First-principles data

We ran DFT-HSE06 on ZnMn2O4 (space group I41/amd) and found that its Δn at 193 nm (HSE06 bands) is 0.330 and its 193 nm refractive index calculated with the HSE06 hybrid functional is 2.45.